With r2SCAN+rVV10, we obtain for Zn<sub>2</sub>TeSe (P-4m2, tetragonal) an isochoric heat capacity (50 K) of 37.2 J/(mol K), an isochoric heat capacity (100 K) of 70.0 J/(mol K), an isochoric heat capacity (200 K) of 90.4 J/(mol K), an isochoric heat capacity (298 K) of 95.2 J/(mol K), an isochoric heat capacity (600 K) of 98.8 J/(mol K) and an isochoric heat capacity (1000 K) of 99.2 J/(mol K).

With r²SCAN, we obtain for Ti<sub>2</sub>SbP (R3m, rhombohedral) an energy above hull of 70 meV/atom, a cohesive energy of 4.77 eV/atom, a states at Fermi level of 0.19 per eV per atom, an unenhanced Sommerfeld coefficient of 1.76 mJ/(mol K²), a density of 5.71 g/cm³ and a formation energy with spin-orbit coupling of -0.946 eV/atom.

Calculations on Ti3Fe3As2P (P-6) with PBEsol+DMFT yield an electronic heat capacity coefficient γ of 31.977 mJ/(mol K²).

Calculations on Ba<sub>8</sub>Pt<sub>4</sub>Sc<sub>3</sub>O<sub>18</sub> (Pm-3m, cubic) with r²SCAN yield an energy above hull of 0.0 meV/atom, a cohesive energy of 5.66 eV/atom, a states at Fermi level of 0.42 per eV per atom, an unenhanced Sommerfeld coefficient of 33.0 mJ/(mol K²), a density of 6.98 g/cm³ and a formation energy with spin-orbit coupling of -2.571 eV/atom.

With r²SCAN, we obtain for Pt<sub>3</sub>Al<sub>7</sub> (Im-3m, cubic) an energy above hull of 61 meV/atom, a cohesive energy of 5.03 eV/atom, a states at Fermi level of 0.27 per eV per atom, an unenhanced Sommerfeld coefficient of 6.3 mJ/(mol K²), a density of 7.71 g/cm³ and a formation energy with spin-orbit coupling of -0.807 eV/atom.

With r²SCAN, we obtain for Sr2IrAuIn4 (Amm2) an energy above hull of 6 meV/atom, a cohesive energy of 3.55 eV/atom, a states at Fermi level of 0.45 per eV per atom, an unenhanced Sommerfeld coefficient of 8.48 mJ/(mol K²), a density of 8.49 g/cm³ and a formation energy with spin-orbit coupling of -0.589 eV/atom.

Calculations on Cu2ZrTe2Se (C2/m) with r²SCAN yield an energy above hull of 21 meV/atom, a cohesive energy of 4.12 eV/atom, a states at Fermi level of 0.02 per eV per atom, an unenhanced Sommerfeld coefficient of 0.36 mJ/(mol K²), a density of 6.22 g/cm³ and a formation energy with spin-orbit coupling of -0.690 eV/atom.

Calculations on YP<sub>3</sub>O<sub>9</sub> (C222<sub>1</sub>, orthorhombic) with r²SCAN yield an isochoric heat capacity (50 K) of 32 J/(mol K), an isochoric heat capacity (100 K) of 83 J/(mol K), an isochoric heat capacity (200 K) of 157 J/(mol K), an isochoric heat capacity (298 K) of 203 J/(mol K), an isochoric heat capacity (600 K) of 273 J/(mol K) and an isochoric heat capacity (1000 K) of 303 J/(mol K).

With r²SCAN, we obtain for ScMgPt<sub>2</sub>Ga<sub>2</sub> (P-3m1, trigonal) an energy above hull of 35 meV/atom, a cohesive energy of 4.73 eV/atom, a states at Fermi level of 0.41 per eV per atom, an unenhanced Sommerfeld coefficient of 5.82 mJ/(mol K²), a density of 9.94 g/cm³ and a formation energy with spin-orbit coupling of -0.918 eV/atom.

Calculations on InAlCrF<sub>6</sub> (C2, monoclinic) with r2SCAN+U yield a vibrational entropy (50 K) of 38.7 J/(mol K), a vibrational entropy (100 K) of 89.1 J/(mol K), a vibrational entropy (200 K) of 176.4 J/(mol K), a vibrational entropy (298 K) of 245.7 J/(mol K), a vibrational entropy (600 K) of 387.0 J/(mol K) and a vibrational entropy (1000 K) of 497.7 J/(mol K).

Calculations on Zr<sub>5</sub>TaRu<sub>4</sub> (P4/mmm, tetragonal) with r²SCAN yield an energy above hull of 39 meV/atom, a cohesive energy of 6.70 eV/atom, a states at Fermi level of 0.43 per eV per atom, an unenhanced Sommerfeld coefficient of 10.0 mJ/(mol K²), a density of 9.64 g/cm³ and a formation energy with spin-orbit coupling of -0.545 eV/atom.

Calculations on Cu<sub>3</sub>Te<sub>4</sub> (C2/m, monoclinic) with r²SCAN yield an energy above hull of 72 meV/atom, a cohesive energy of 2.97 eV/atom, a states at Fermi level of 0.52 per eV per atom, an unenhanced Sommerfeld coefficient of 8.54 mJ/(mol K²), a density of 6.44 g/cm³ and a formation energy with spin-orbit coupling of -0.005 eV/atom.